Computed values

Crystal  Symmetry  System  Functional  Remark  Result  experimental value
SrSc2O4  Pnma  Mg on Sc's site, site 4c at 0.07 0.25 0.39  r2SCAN with HSE06 band edges  -  zero-phonon line (ZPL) for electron capture at q = 0 4.23 eV; lattice relaxation energy for electron capture by the 0 charge state 1.24 eV; average phonon energy for electron capture in charge state 0 58 meV; lower limit on the Huang–Rhys factor for electron capture by a center of charge 0 21.2; classical electron capture barrier for charge state 0 1.80 eV; emission maximum assuming radiative electron capture by a center of charge 0 2.99 eV  -
β-PbF2(111)/rhombohedral Sb2Te2Se(0001) interface, fit 2  -  -  r2SCAN+rVV10  -  ideal work of separation 0.261 J m-2; shortest interatomic distance across the interface 3.22 Å; interface dipole potential step ΔV 0.174 eV  -
amorphous Nb40Ta30Ti30 oxide  -  -  r2SCAN+rVV10  a learned potential made the glass; this method failed its lab check; its conductivities tend to be low  Allen-Feldman thermal conductivity at 100 K 0.408 W m⁻¹ K⁻¹; Allen-Feldman thermal conductivity at 150 K 0.563 W m⁻¹ K⁻¹; Allen-Feldman thermal conductivity at 200 K 0.673 W m⁻¹ K⁻¹; Allen-Feldman thermal conductivity at 250 K 0.753 W m⁻¹ K⁻¹; Allen-Feldman thermal conductivity at 400 K 0.887 W m⁻¹ K⁻¹; Allen-Feldman thermal conductivity at 500 K 0.931 W m⁻¹ K⁻¹  -
Al2 Pd6 Sr3  Im-3m  -  DFT-r2SCAN  -  EFG tensor eigenvalue V_zz for Sr 8.87 ×10²¹ V/m²; asymmetry parameter of the electric field gradient at Sr 0.00; magnitude of the Sr quadrupole coupling constant 65.4 MHz; highest pure quadrupole resonance frequency of strontium 10.9 MHz; EFG tensor eigenvalue V_zz for Pd 11.0 ×10²¹ V/m²; asymmetry parameter of the electric field gradient at Pd 0.37  -
Ag2 Ga6 In1  C2/m  -  DFT-r2SCAN  -  EFG tensor eigenvalue V_zz for Ag -6.17 ×10²¹ V/m²; asymmetry parameter of the electric field gradient at Ag 0.40; EFG tensor eigenvalue V_zz for In 13.4 ×10²¹ V/m²; asymmetry parameter of the electric field gradient at In 0.40; magnitude of the In quadrupole coupling constant 249 MHz; highest pure quadrupole resonance frequency of indium 41.0 MHz  -
baddeleyite (zirconium oxide)  -  fluorine replacing oxygen next to a zirconium vacancy (F_O–V_Zr)  DFT-HSE06  the host may rearrange around F_O–v_Zr(0); F_O–v_Zr can rearrange into a lower defect  metastable trap level E_t − E_v (0/-) 1.84 eV; metastable trap depth E_c − E_t (0/-) 3.37 eV  -
Ca2 Pd2 Sn1  Immm  -  DFT-r2SCAN  -  hyperbolic spectral bandwidth Δ(ħω) 0.33 eV; average interband contribution to Im(ε) in the 800–2500 nm range 27  -
Ga1 Lu5 S9  P-1  native sulfur interstitial (S_i)  r2SCAN with HSE06 band edges  further charges may be stable  full width at half maximum of the emission band at 300 K for hole capture at charge -2 0.51 eV  -
Au3 Ta1 Te4  P-42m  +1% biaxial strain in the (001) plane  DFT-r2SCAN  -  lattice parameter a 6.228 Å; lattice constant c 6.031 Å; density ρ 9.103 g/cc; mean nearest-neighbour (NN) spacing 2.720 Å; d_min(Ta–first shell) 2.656 Å; maximum first-shell bond length around tantalum 3.015 Å  -
As4 Ba3 Si2  C2/c  at 300 K  r2SCAN+rVV10  -  phonon thermal conductivity along the a axis 1.4 W m⁻¹ K⁻¹; lattice thermal conductivity along the b axis 1.3 W m⁻¹ K⁻¹; κ_L,c 1.3 W m⁻¹ K⁻¹  -
As1 Hg1 O3  P-31m  -  DFT-r2SCAN  -  energy above hull (E_hull) 0.0 meV atom⁻¹; cohesion energy 3.43 eV atom⁻¹; density ρ 6.84 g/cc; spin-orbit-corrected formation energy per atom -1.049 eV atom⁻¹  -
Ca1 La1 Zn4  Imm2  -  DFT-r2SCAN  -  plasma frequency 3.55 eV; RMS Fermi velocity 3.61 ×10⁵ m/s; ρλ 17.0 ×10⁻¹⁶ Ω m²; minimum plasma energy ħω_p 3.25 eV; largest intraband plasma frequency 3.92 eV; best-axis ρλ 15.3 ×10⁻¹⁶ Ω m²  -
film of V(110) on YTaO4(010)  -  -  r2SCAN+rVV10  this method failed a lab check: a work of adhesion's change between two substrates  ideal work of separation 2.06 J m-2; work of adhesion W_ad (at most 2γ_metal) 2.06 J m-2; contact angle 107 °  -
cubic LaAlO3  Pm-3m  +1% biaxial strain in the (001) plane  HSE06@PBE  -  calculated energy band gap 5.0 eV  unstrained LaAlO3 (amorphous): band gap 5.6 eV
Ir5 Nb1 Ta4  P4/mmm  -  DFT-r2SCAN  -  electron occupation of the 5d subshell per tantalum atom 3.9; normalized first moment of the occupied Ta 5d projected density of states about E_F -2.97 eV; electron occupation of the 4d subshell per niobium atom 4.2; normalized first moment of the occupied Nb 4d projected density of states about E_F -2.66 eV; electron occupation of the 5d subshell per iridium atom 7.9; normalized first moment of the occupied Ir 5d projected density of states about E_F -3.38 eV  -
Si2Ge  P63/mmc  -  DFT-r2SCAN  -  electronic DOS in a window of about ±0.2 eV centered on the Fermi energy 0.438 states/eV per atom  -
Ca1 O3 Sn2  Pnma  -  r2SCAN + spin-orbit coupling  -  a-axis electrical conductivity per relaxation time σ/τ of the undoped material at 900 K 0.00034 ×10¹⁸ per Ω m s; intrinsic b-axis conductivity per unit relaxation time (σ_b/τ) at T = 900 K 0.00021 ×10¹⁸ per Ω m s; intrinsic c-axis conductivity normalised by the relaxation time τ at 900 K 0.00012 ×10¹⁸ per Ω m s  -
Lu1 Pd2 Sb2 Zr1  P-3m1  on the lattice of LaZrPd2Sb2  DFT-PBEsol  -  softest optical mode frequency at q = 0 (negative if unstable) -72.67 cm^-1  -
Cu2Sn  P63/mmc  (0001) surface  r2SCAN+rVV10  -  specific surface energy 0.2 J m-2  -
Bi1 Ca2 O1 P1 Sr2  I4mm  -  DFT-r2SCAN  -  volume per atom 26 A^3/atom  -
Mn3CoNi12  P4/mmm  -  r2SCAN + spin-orbit coupling  -  magneto-crystalline anisotropy energy density K_MCA 0.18 MJ/m³; magnetic anisotropy ΔE 0.013 meV per magnetic atom; magnetic anisotropy field H_K 0.33 T; κ (magnetic hardness) 0.34; upper limit of the energy product 280 kJ/m³; spin magnetization 1.40 T  -
Nb6RuIr  Pm-3  -  DFT-r2SCAN  -  unscreened free-electron (Drude) plasma energy 4.65 eV; lowest-energy plasmon 16.16 eV; plasmonic quality factor −ε_1/ε_2 at 633 nm 0.12; opaque-surface solar absorptance α_sol 33 %; luminous transmittance of a 10 nm thick film 10 %; average interband contribution to Im(ε) in the 800–2500 nm range 60  -
Cs2Th2Se5  Cmce  -  GW (G0W0@HSE06)  -  calculated energy band gap 2.0 eV  -
Au2 In1 Y2  P4/mbm  -  DFT-r2SCAN  -  mean Bader atomic volume of yttrium 15.6 Å^3; mean Bader atomic volume of gold 28.6 Å^3; mean Bader atomic volume of indium 28.6 Å^3  -
Ir1 La1  R-3m  -  optB88-vdW  without LO-TO splitting  ω_max(Γ) 206 cm^-1  -
Ag1 N1 Ti3  Cmcm  -  DFT-r2SCAN  -  density ρ 6.19 g/cc; decomposition energy (negative if stable) 58 meV atom⁻¹; cohesion energy 5.18 eV atom⁻¹; density of states at the Fermi level 0.78 per eV per atom  -
Mg3Cu2Al  Fd-3m  -  DFT-r2SCAN  -  small-sphere absorption in water over the 400–700 nm range 9.7 μm²/μm³; small-sphere absorption in water over the 700–1350 nm range 2.2 μm²/μm³  -
Ag5 Br8 Cu1  I-4  -  r2SCAN+U+rVV10  -  magnetisation μ_0M 0.041 T; electron spin polarisation at ε_F -23 %  -
Te2SO7  Pmn21  holes  HSE06 + spin-orbit coupling  -  highest power factor normalised by the relaxation time at 300 K 7.2 ×10¹⁰ W/(m K² s); highest power factor normalised by the relaxation time at 600 K 13 ×10¹⁰ W/(m K² s); highest power factor normalised by the relaxation time at 900 K 16 ×10¹⁰ W/(m K² s)  -
PtVSe4  Cm  -  r2SCAN + spin-orbit coupling  -  spin magnetization 0.09 T  -
Co1 Ni2  Immm  -  DFT-r2SCAN  -  R(450 nm) 67 %; R(550 nm) 64 %; R(633 nm) 66 %; R(650 nm) 66 %  -
Al2 Co2 Si1  P-3m1  -  DFT-r2SCAN  -  minimum plasma frequency over all directions 4.12 eV; ħω_p (largest principal component) 5.38 eV; Drude plasma frequency for E ∥ a 5.38 eV; b-axis plasma frequency 5.38 eV; c-axis plasma frequency 4.12 eV; RMS Fermi velocity v_F,rms 4.52 10⁵ m/s  -